Computed values

Cs<sub>3</sub>(NH<sub>3</sub>)<sub>4</sub>F<sub>3</sub> (I-43d), hole-type charge carriers by r2SCAN with spin–orbit coupling (remark: The holes are so heavy that they may hop rather than move in bands, which the calculation assumes) -> absolute Seebeck coefficient S(T = 600 K) at doping level N = 1e+18 cm⁻³ 814 μV/K, absolute Seebeck coefficient S(T = 600 K) at doping level N = 1e+19 cm⁻³ 616 μV/K, absolute Seebeck coefficient S(T = 600 K) at doping level N = 1e+20 cm⁻³ 418 μV/K, absolute Seebeck coefficient S(T = 600 K) at doping level N = 1e+21 cm⁻³ 219 μV/K
TaN (tantalum(III) nitride) (I4<sub>1</sub>md), hole-type charge carriers by HSE06 with spin–orbit coupling -> absolute Seebeck coefficient S(T = 600 K) at doping level N = 1e+18 cm⁻³ 421 μV/K, absolute Seebeck coefficient S(T = 600 K) at doping level N = 1e+19 cm⁻³ 231 μV/K, absolute Seebeck coefficient S(T = 600 K) at doping level N = 1e+20 cm⁻³ 89 μV/K
TaSbF<sub>10</sub> (P-1), n-type carriers by HSE06 with spin–orbit coupling -> absolute Seebeck coefficient S(T = 600 K) at doping level N = 1e+18 cm⁻³ -612 μV/K, absolute Seebeck coefficient S(T = 600 K) at doping level N = 1e+19 cm⁻³ -414 μV/K, absolute Seebeck coefficient S(T = 600 K) at doping level N = 1e+20 cm⁻³ -222 μV/K, absolute Seebeck coefficient S(T = 600 K) at doping level N = 1e+21 cm⁻³ -59 μV/K
Cs<sub>3</sub>HSe<sub>2</sub>O<sub>8</sub> phase III, hole-type charge carriers by r2SCAN with spin–orbit coupling (remark: The holes are so heavy that they may hop rather than move in bands, which the calculation assumes) -> absolute Seebeck coefficient S(T = 600 K) at doping level N = 1e+18 cm⁻³ 845 μV/K, absolute Seebeck coefficient S(T = 600 K) at doping level N = 1e+19 cm⁻³ 646 μV/K, absolute Seebeck coefficient S(T = 600 K) at doping level N = 1e+20 cm⁻³ 448 μV/K, absolute Seebeck coefficient S(T = 600 K) at doping level N = 1e+21 cm⁻³ 250 μV/K
ZrRh3B (Pm-3m), holes by HSE06 with spin–orbit coupling -> absolute Seebeck coefficient S(T = 600 K) at doping level N = 1e+18 cm⁻³ -12 μV/K, absolute Seebeck coefficient S(T = 600 K) at doping level N = 1e+19 cm⁻³ -9 μV/K, absolute Seebeck coefficient S(T = 600 K) at doping level N = 1e+20 cm⁻³ 29 μV/K, absolute Seebeck coefficient S(T = 600 K) at doping level N = 1e+21 cm⁻³ 89 μV/K
Mg4CdTe5 (P3m1), holes by HSE06 with spin–orbit coupling -> absolute Seebeck coefficient S(T = 600 K) at doping level N = 1e+18 cm⁻³ 459 μV/K, absolute Seebeck coefficient S(T = 600 K) at doping level N = 1e+19 cm⁻³ 267 μV/K, absolute Seebeck coefficient S(T = 600 K) at doping level N = 1e+20 cm⁻³ 123 μV/K, absolute Seebeck coefficient S(T = 600 K) at doping level N = 1e+21 cm⁻³ 52 μV/K
CdIn<sub>4</sub>P<sub>4</sub>Se (R3m), n-type carriers by r2SCAN with spin–orbit coupling -> absolute Seebeck coefficient S(T = 600 K) at doping level N = 1e+18 cm⁻³ -273 μV/K, absolute Seebeck coefficient S(T = 600 K) at doping level N = 1e+19 cm⁻³ -112 μV/K
SrLa<sub>2</sub>HfO<sub>6</sub> (R3), n-type carriers by r2SCAN with spin–orbit coupling -> absolute Seebeck coefficient S(T = 600 K) at doping level N = 1e+18 cm⁻³ -561 μV/K, absolute Seebeck coefficient S(T = 600 K) at doping level N = 1e+19 cm⁻³ -366 μV/K, absolute Seebeck coefficient S(T = 600 K) at doping level N = 1e+20 cm⁻³ -190 μV/K, absolute Seebeck coefficient S(T = 600 K) at doping level N = 1e+21 cm⁻³ -95 μV/K
Cd<sub>8</sub>Te<sub>7</sub>Se (F-43m), hole-type charge carriers by HSE06 with spin–orbit coupling -> absolute Seebeck coefficient S(T = 600 K) at doping level N = 1e+18 cm⁻³ 562 μV/K, absolute Seebeck coefficient S(T = 600 K) at doping level N = 1e+19 cm⁻³ 365 μV/K, absolute Seebeck coefficient S(T = 600 K) at doping level N = 1e+20 cm⁻³ 181 μV/K, absolute Seebeck coefficient S(T = 600 K) at doping level N = 1e+21 cm⁻³ 54 μV/K
ZnSiAsP (I212121), electrons by HSE06 with spin–orbit coupling -> absolute Seebeck coefficient S(T = 600 K) at doping level N = 1e+18 cm⁻³ -554 μV/K, absolute Seebeck coefficient S(T = 600 K) at doping level N = 1e+19 cm⁻³ -358 μV/K, absolute Seebeck coefficient S(T = 600 K) at doping level N = 1e+20 cm⁻³ -178 μV/K, absolute Seebeck coefficient S(T = 600 K) at doping level N = 1e+21 cm⁻³ -62 μV/K
BaCa<sub>2</sub>MgSi<sub>2</sub>O<sub>8</sub> (P-3m1), n-type carriers by HSE06 with spin–orbit coupling -> absolute Seebeck coefficient S(T = 600 K) at doping level N = 1e+18 cm⁻³ -476 μV/K, absolute Seebeck coefficient S(T = 600 K) at doping level N = 1e+19 cm⁻³ -281 μV/K, absolute Seebeck coefficient S(T = 600 K) at doping level N = 1e+20 cm⁻³ -117 μV/K
C6H3KN2O4 (Cc), holes by r2SCAN with spin–orbit coupling (remark: The holes are so heavy that they may hop rather than move in bands, which the calculation assumes) -> absolute Seebeck coefficient S(T = 600 K) at doping level N = 1e+18 cm⁻³ 788 μV/K, absolute Seebeck coefficient S(T = 600 K) at doping level N = 1e+19 cm⁻³ 590 μV/K, absolute Seebeck coefficient S(T = 600 K) at doping level N = 1e+20 cm⁻³ 391 μV/K, absolute Seebeck coefficient S(T = 600 K) at doping level N = 1e+21 cm⁻³ 190 μV/K
RbAlF<sub>4</sub> (rubidium tetrafluoroaluminate) (P4/mmm), n-type carriers by HSE06 with spin–orbit coupling -> absolute Seebeck coefficient S(T = 600 K) at doping level N = 1e+18 cm⁻³ -494 μV/K, absolute Seebeck coefficient S(T = 600 K) at doping level N = 1e+19 cm⁻³ -299 μV/K, absolute Seebeck coefficient S(T = 600 K) at doping level N = 1e+20 cm⁻³ -124 μV/K
Sr<sub>3</sub>TeS<sub>2</sub> (P-3m1), n-type carriers by r2SCAN with spin–orbit coupling -> absolute Seebeck coefficient S(T = 600 K) at doping level N = 1e+18 cm⁻³ -584 μV/K, absolute Seebeck coefficient S(T = 600 K) at doping level N = 1e+19 cm⁻³ -387 μV/K, absolute Seebeck coefficient S(T = 600 K) at doping level N = 1e+20 cm⁻³ -198 μV/K, absolute Seebeck coefficient S(T = 600 K) at doping level N = 1e+21 cm⁻³ -59 μV/K
AgGa(SO4)2 (C2/m), electrons by r2SCAN with spin–orbit coupling -> absolute Seebeck coefficient S(T = 600 K) at doping level N = 1e+18 cm⁻³ -491 μV/K, absolute Seebeck coefficient S(T = 600 K) at doping level N = 1e+19 cm⁻³ -296 μV/K, absolute Seebeck coefficient S(T = 600 K) at doping level N = 1e+20 cm⁻³ -122 μV/K
SrGaPO (P6<sub>3</sub>mc), hole-type charge carriers by r2SCAN with spin–orbit coupling -> absolute Seebeck coefficient S(T = 600 K) at doping level N = 1e+18 cm⁻³ 621 μV/K, absolute Seebeck coefficient S(T = 600 K) at doping level N = 1e+19 cm⁻³ 424 μV/K, absolute Seebeck coefficient S(T = 600 K) at doping level N = 1e+20 cm⁻³ 237 μV/K, absolute Seebeck coefficient S(T = 600 K) at doping level N = 1e+21 cm⁻³ 79 μV/K
LiSrB<sub>3</sub>S<sub>6</sub> (Cc), hole-type charge carriers by HSE06 with spin–orbit coupling -> absolute Seebeck coefficient S(T = 600 K) at doping level N = 1e+18 cm⁻³ 724 μV/K, absolute Seebeck coefficient S(T = 600 K) at doping level N = 1e+19 cm⁻³ 525 μV/K, absolute Seebeck coefficient S(T = 600 K) at doping level N = 1e+20 cm⁻³ 327 μV/K, absolute Seebeck coefficient S(T = 600 K) at doping level N = 1e+21 cm⁻³ 132 μV/K
BaSc2(SeO3)4 (P-1), holes by HSE06 with spin–orbit coupling -> absolute Seebeck coefficient S(T = 600 K) at doping level N = 1e+18 cm⁻³ 706 μV/K, absolute Seebeck coefficient S(T = 600 K) at doping level N = 1e+19 cm⁻³ 508 μV/K, absolute Seebeck coefficient S(T = 600 K) at doping level N = 1e+20 cm⁻³ 312 μV/K, absolute Seebeck coefficient S(T = 600 K) at doping level N = 1e+21 cm⁻³ 129 μV/K